{"formula": "BSb (boron antimonide)", "sg": "P-6m2, hexagonal", "xc": "rev-vdW-DF2", "unit cell volume (4 atoms) [Å³]": 91.63}
{"formula": "HfTiSi2", "sg": "P21/m, monoclinic", "xc": "SevenNet-l3i5 (machine-learned potential)", "cell volume [Å³]": 129.6, "number of formula units Z": 2, "volume per atom [Å³]": 16.21}
{"formula": "FeGa", "sg": "Pm-3m", "xc": "r²SCAN", "cell volume (2 atoms) [Å³]": 25.40}
{"formula": "CrUSe4", "sg": "P2/m, monoclinic", "xc": "r2SCAN+rVV10", "unit cell volume [Å³]": 155.9, "number of formula units Z": 1}
{"formula": "PbSn7Te8", "sg": "R3m, rhombohedral", "xc": "r2SCAN+rVV10", "volume of the unit cell (hexagonal axes, Z = 3) [Å³]": 1550}
{"formula": "MgCdCu4O6", "sg": "Pmm2, orthorhombic", "xc": "LDA", "volume of the conventional unit cell [Å³]": 125.9, "number of atoms in the cell": 12}
{"formula": "Sc6RuRh5", "sg": "Cmmm, orthorhombic", "xc": "r²SCAN", "unit cell volume [Å³]": 395.0, "number of atoms in the cell": 24}
{"formula": "CdMg2ZnS4", "sg": "C2, monoclinic", "xc": "PET-OMAD-S (machine-learned potential)", "conventional cell volume [Å³]": 354.8, "number of formula units Z": 2}
{"formula": "LaAgGa2Al", "sg": "I-4m2, tetragonal", "xc": "TM", "unit-cell volume [Å³]": 199.8, "number of atoms in the cell": 10}
{"formula": "Cd5Hg2S6Se", "sg": "Imm2", "xc": "PET-OMat-S (machine-learned potential)", "unit-cell volume (28 atoms) [Å³]": 753.2}
{"formula": "SnGeSiSe6", "sg": "Cc, monoclinic", "xc": "GGA-PBE", "cell volume [Å³]": 1078, "number of formula units Z": 4, "volume per atom [Å³]": 29.95}
{"formula": "TcOF3", "sg": "P212121, orthorhombic", "xc": "r²SCAN", "volume of the unit cell (Z = 4) [Å³]": 243.6, "volume per atom [Å³]": 12.18}
{"formula": "SiGe7", "sg": "P-4m2, tetragonal", "xc": "LDA", "unit-cell volume (8 atoms) [Å³]": 177.6}
{"formula": "PtNi5", "sg": "Pmmm, orthorhombic", "xc": "GGA-PBE", "conventional cell volume [Å³]": 70.82, "number of atoms in the cell": 6, "volume per atom [Å³]": 11.80}
{"formula": "Co3NiAl4", "sg": "Im-3m, cubic", "xc": "PET-OMat-S (machine-learned potential)", "volume of the unit cell (16 atoms) [Å³]": 187.6}
{"formula": "ScAlB2N4", "sg": "P3m1, trigonal", "xc": "GGA-PBEsol", "unit cell volume (8 atoms) [Å³]": 71.95, "volume per atom [Å³]": 8.994}
{"formula": "Mn2CoNi3Au2N", "sg": "Fmm2", "xc": "GGA-PBEsol", "conventional cell volume [Å³]": 421.4, "number of atoms in the cell": 36}
{"formula": "Ru2PtAl3", "sg": "P4/mmm, tetragonal", "xc": "WC", "conventional cell volume [Å³]": 81.52, "number of formula units Z": 1, "volume per atom [Å³]": 13.59}
{"formula": "Ba2Au3Ge", "sg": "Pmm2, orthorhombic", "xc": "r²SCAN", "unit cell volume [Å³]": 169.3, "number of formula units Z": 1}
{"formula": "CaZr2Pt2", "sg": "I4/mmm, tetragonal", "xc": "MS-B86bl", "cell volume (Z = 2) [Å³]": 230.7}
{"formula": "Ta4Nb", "sg": "I4/m, tetragonal", "xc": "r²SCAN", "unit-cell volume [Å³]": 180.4, "number of atoms in the cell": 10}
{"formula": "AgCoAs2O7", "sg": "P21", "xc": "PBE+U", "unit-cell volume [Å³]": 317.0, "number of formula units Z": 2}
{"formula": "TmGdNiP2", "sg": "P63mc, hexagonal", "xc": "PBE+U", "conventional cell volume [Å³]": 191.2, "number of atoms in the cell": 10, "volume per atom [Å³]": 19.12}
{"formula": "CuAlSi2O6", "sg": "C2/c, monoclinic", "xc": "MACE-MPA-0 (machine-learned potential)", "conventional cell volume (Z = 4) [Å³]": 574.6}
{"formula": "Sc3Co6AlIn2", "sg": "C2/m, monoclinic", "xc": "BEEF-vdW", "volume of the conventional unit cell (Z = 2) [Å³]": 349.7, "volume per atom [Å³]": 14.57}
{"formula": "Ag2CuTaTe4", "sg": "P-42m, tetragonal", "xc": "rev-vdW-DF2", "conventional cell volume (8 atoms) [Å³]": 247.8}
{"formula": "Nb4AlC2P", "sg": "P-6m2, hexagonal", "xc": "GGA-PBEsol", "conventional cell volume [Å³]": 111.0, "number of atoms in the cell": 8}
{"formula": "TaNb3C3", "sg": "R3m, rhombohedral", "xc": "MACE-MPA-0 (machine-learned potential)", "unit cell volume (hexagonal axes) [Å³]": 263.1, "number of formula units Z": 3, "volume per atom [Å³]": 12.53}
{"formula": "Cr5BSi3", "sg": "P63/mcm, hexagonal", "xc": "GGA-PBE", "volume of the unit cell (18 atoms) [Å³]": 200.0}
{"formula": "Pb2Hg2S3Se", "sg": "R3m, rhombohedral", "xc": "HSE", "volume of the unit cell (hexagonal axes) [Å³]": 612.0, "number of formula units Z": 3}
{"formula": "SnCdSe2", "sg": "P4/mmm, tetragonal", "xc": "r²SCAN", "volume of the conventional unit cell [Å³]": 99.96, "number of atoms in the cell": 4}
{"formula": "C6H10Br2HgN2S4", "sg": "P-1, triclinic", "xc": "HSE06+D3", "unit cell volume [Å³]": 721.4, "number of formula units Z": 2, "volume per atom [Å³]": 14.43}